DFT results

| formula | symmetry | theory | result |
|---|---|---|---|
| CuAl3P2Se2 | #115 | r2SCAN meta-GGA | unit cell volume 168.0 Å³; number of atoms in the cell 8 |
| ceria (CeO2) | - | DFT (PBEsol) | unit cell volume (12 atoms) 157.3 Å³ |
| B2 PdIn | - | DFT (PBE) | unit cell volume 36.68 Å³; number of formula units Z 1 |
| Li3NdOTeSe | #129 | r2SCAN+rVV10 | unit cell volume (14 atoms) 270.8 Å³; volume per atom 19.34 Å³ |
| Si3As4 | #215 | PBE+D3(BJ) | unit cell volume 147.7 Å³; number of atoms in the cell 7 |
| PbS | #186 | DFT-LDA | unit cell volume 101.5 Å³; number of formula units Z 2 |
| HfTiCr4 | #51 | PET-OMat-S (machine-learned potential) | unit cell volume 169.6 Å³; number of atoms in the cell 12 |
| YZnScO4 | #160 | HSE06 hybrid DFT | unit cell volume (hexagonal axes) 276.4 Å³; number of formula units Z 3; volume per atom 13.16 Å³ |
| DyGaTe | #164 | r2SCAN+rVV10 | unit cell volume 169.8 Å³; number of atoms in the cell 6 |
| Sn5STe4 | #44 | MACE-MPA-0 (machine-learned potential) | unit cell volume 633.0 Å³; number of formula units Z 2 |
| Ca2LiIn3Al4 | #115 | r2SCAN+rVV10 | unit cell volume (Z = 1) 229.3 Å³ |
| La3AlO | #123 | r2SCAN meta-GGA | unit cell volume 124.9 Å³; number of atoms in the cell 5 |
| Co2PF | #166 | DFT (PBEsol) | unit cell volume (hexagonal axes, 12 atoms) 120.7 Å³ |
| RuCu | #123 | DFT (PBE) | unit cell volume (2 atoms) 26.25 Å³ |
| SnNb2O5 | #12 | r2SCAN+rVV10 | unit cell volume (Z = 20) 2466 Å³ |
| Al4As2S3 | #44 | r2SCAN+rVV10 | unit cell volume (18 atoms) 403.2 Å³ |
| Ti8Co2CuC8 | #129 | r2SCAN meta-GGA | unit cell volume (Z = 2) 394.8 Å³; volume per atom 10.39 Å³ |
| Y4Ti3WSi4 | #111 | r2SCAN meta-GGA | unit cell volume (12 atoms) 243.0 Å³ |
| CaSeO4 | #82 | DFT-LDA | unit cell volume 299.7 Å³; number of formula units Z 2 |
| Cs2Th(BO3)2 | #166 | r2SCAN meta-GGA | unit cell volume (hexagonal axes) 573.2 Å³; number of atoms in the cell 33 |
| Ti2TaNb3 | #156 | DFT (PBEsol) | unit cell volume 103.1 Å³; number of atoms in the cell 6; volume per atom 17.19 Å³ |
| CSi4 | #141 | PET-MAD-S 1.6 (machine-learned potential) | unit cell volume 312.6 Å³; number of atoms in the cell 20; volume per atom 15.63 Å³ |
| AgGaI4 | #82 | r2SCAN+rVV10 | unit cell volume 459.7 Å³; number of atoms in the cell 12 |
| Mg2YCo2 | #139 | PET-OMat-S (machine-learned potential) | unit cell volume 183.2 Å³; number of formula units Z 2 |